{"formula": "monoclinic Ag2HgGeSe2S2", "sg": "C2, No. 5", "xc": "r2SCAN+rVV10 and r2SCAN", "remark": "signs depend on the cell's orientation", "d34 coefficient [pC/N]": -21.4, "d36 coefficient [pC/N]": 23.9}
{"formula": "kröhnkite-type Na2Cd(SO4)2·2H2O", "xc": "r2SCAN", "K0 [GPa]": 42}
{"formula": "KBaRhH6", "sg": "F-43m", "xc": "r2SCAN + SOC", "spin-orbit splitting energy Δ0 of the valence band [eV]": 0.19, "spin splitting ΔEVB [meV]": 0.00, "conduction-band spin splitting [meV]": 0.00}
{"formula": "triclinic C18H10Cl2", "sg": "P-1, No. 2", "xc": "r2SCAN+rVV10", "energy above the convex hull [meV/atom]": 172, "cohesive energy [eV atom⁻¹]": 5.49, "mass density [g/cc]": 1.62}